First-principles data

- CuRh2W, (100)-oriented film, approximately 8 Å in thickness, {110}-oriented with respect to the parent tetragonal axes: PBEsol+DMFT electronic heat capacity coefficient γ 13.832 mJ/(mol K²)
- Pt3Co in P4/nmm, at the lattice parameters of CoMn3: PBEsol+DMFT electronic heat capacity coefficient γ 18.056 mJ/(mol K²)
- NiScP in Pnma, (1 0 0) slab, t_film = 6.3 Å: PBEsol+DMFT electronic heat capacity coefficient γ 3.270 mJ/(mol K²)
- CoB in Pnma: PBEsol+DMFT electronic heat capacity coefficient γ 0.618 mJ/(mol K²) [observed: Sommerfeld coefficient 0.66 mJ/(mol K²)]
- AuNi in R-3m: PBEsol+DMFT electronic heat capacity coefficient γ 26.86 mJ/(mol K²)
- Ir2NbTiCa in I-4m2: PBEsol+DMFT electronic heat capacity coefficient γ 8.020 mJ/(mol K²)
- IrRhMo2 in Pmmm: PBEsol+DMFT electronic heat capacity coefficient γ 5.208 mJ/(mol K²)
- HfNi7 in P-6m2: PBEsol+DMFT electronic heat capacity coefficient γ 65.224 mJ/(mol K²)
- PdNiY2As2 in Pmc2_1, -0.8% uniaxial deformation along [010]: PBEsol+DMFT electronic heat capacity coefficient γ 4.458 mJ/(mol K²)
- PtMoTa2 in Fm-3m: PBEsol+DMFT electronic heat capacity coefficient γ 11.908 mJ/(mol K²)
- Fe3PbTe2 in P63/mmc, on the lattice of Fe3GeTe2: PBEsol+DMFT electronic heat capacity coefficient γ 122.46 mJ/(mol K²)
- Al5Rh6Ti in Cmmm: PBEsol+DMFT electronic heat capacity coefficient γ 11.64 mJ/(mol K²)
- Ni2RhIr in I-4m2, (1 0 0) slab, t_film = 3.6 Å: PBEsol+DMFT electronic heat capacity coefficient γ 43.28 mJ/(mol K²)
- Nb2GaC in R-3m, on the lattice of V2GaC: PBEsol+DMFT electronic heat capacity coefficient γ 3.528 mJ/(mol K²)
- CoLuC in P4_2/mmc: PBEsol+DMFT electronic heat capacity coefficient γ 14.343 mJ/(mol K²)
- GaMnSi in I4/mmm, (0 0 1) slab, t_film = 9.2 Å: PBEsol+DMFT electronic heat capacity coefficient γ 5.013 mJ/(mol K²)
- FeSi2 in Fm-3m: PBEsol+DMFT electronic heat capacity coefficient γ 9.309 mJ/(mol K²)
- Sn3V2Se10 in C2/m, ultrathin sheet, number of layers: 1: PBEsol+DMFT electronic heat capacity coefficient γ 87.45 mJ/(mol K²)
- Ti6SiC2F6 in P-31m: PBEsol+DMFT electronic heat capacity coefficient γ 13.50 mJ/(mol K²)
- ZnNi9Sb2 in P4/mmm: PBEsol+DMFT electronic heat capacity coefficient γ 37.85 mJ/(mol K²)
- TiWO4 in I4_1md, (1 1 0) slab, t_film = 4.7 Å: PBEsol+DMFT electronic heat capacity coefficient γ 9.420 mJ/(mol K²)
- OsMoTa2 in Fm-3m: PBEsol+DMFT electronic heat capacity coefficient γ 3.028 mJ/(mol K²)
- Cr2Co3Cu in P4/mmm: PBEsol+DMFT electronic heat capacity coefficient γ 26.976 mJ/(mol K²)
- WNb2Si6 in C222: PBEsol+DMFT electronic heat capacity coefficient γ 6.795 mJ/(mol K²)
- In4AgNi2 in R-3m: PBEsol+DMFT electronic heat capacity coefficient γ 8.456 mJ/(mol K²)
- Pt3Rh2La in Cmmm: PBEsol+DMFT electronic heat capacity coefficient γ 13.674 mJ/(mol K²)
- Ni2ZnSb in Fm-3m, at the lattice parameters of MgNi2Sb: PBEsol+DMFT electronic heat capacity coefficient γ 3.976 mJ/(mol K²)
- Hg4CoY5 in P4/mmm: PBEsol+DMFT electronic heat capacity coefficient γ 29.48 mJ/(mol K²)
- Ti2Ga in Immm: PBEsol+DMFT electronic heat capacity coefficient γ 5.094 mJ/(mol K²)
- NbHfN2 in P-6m2, 1/1 superlattice: PBEsol+DMFT electronic heat capacity coefficient γ 3.068 mJ/(mol K²)
- Pd3PtFe2Re4 in P4mm, at the lattice parameters of Re4Fe2PtNi3: PBEsol+DMFT electronic heat capacity coefficient γ 50.62 mJ/(mol K²)
- V4ZrSe10 in P-3m1: PBEsol+DMFT electronic heat capacity coefficient γ 77.79 mJ/(mol K²)